First-principles data

According to r2SCAN, LiSc2AuSn2 (I-42d) has a formation energy of -0.61 eV/atom.
At the GFN1-xTB (tight binding) level, monoclinic ordered Ge0.25Si0.75 (#12) (pressurized to 4 GPa) shows a lowest optical phonon at the zone centre (negative if imaginary) of 69.23 cm⁻¹.
According to PET-OMAD, quasi-harmonic to first order (on a structure that the potential relaxed and DFT didn't), cubic IrNbPb (#216) has a mean linear thermal expansion at 300 K by a learned potential of 7.4 10⁻⁶/K, a mean linear thermal expansion from 300 to 1000 K by a learned potential of 7.6 10⁻⁶/K, a mean Grüneisen parameter at 300 K by a learned potential of 1.89, a thermal expansion along a at 300 K by a learned potential of 7.4 10⁻⁶/K, a thermal expansion along b at 300 K by a learned potential of 7.4 10⁻⁶/K and a thermal expansion along c at 300 K by a learned potential of 7.4 10⁻⁶/K.
At the SevenNet-l3i5 (machine-learned potential) level, monoclinic Ag5Au3 (#6) shows a bulk modulus of 110 GPa.
At the r2SCAN level, orthorhombic HfPdS2 (#62) shows a formation energy of -1.28 eV/atom.
According to r2SCAN, rhombohedral HgIn (#166) has a formation energy of -0.02 eV/atom.
At the r2SCAN level, hexagonal CuIr2 (#187) shows a bulk modulus of 289 GPa.
At the r2SCAN level, rhombohedral N2SiV (#166) (without spin polarization) shows a volume of 8.1 Å³/atom.
According to PBEsol, Ga2AlSb3 (I-4m2) (-1% biaxial strain in the (001) plane) has a lowest optical phonon at the zone centre (negative if imaginary) of 47.88 cm⁻¹.
According to r2SCAN, ScCl (R-3m) has a formation energy of -1.68 eV/atom.
At the HSE06 level, tetragonal ordered TiPtSi0.5Ge0.5 (#115) (-3.6% [100] uniaxial strain, lateral dimensions fixed) shows a calculated smallest direct gap of 1.512 eV.
According to r2SCAN, Li3Nb2B6 (P-6m2) has a volume of 11.3 Å³/atom.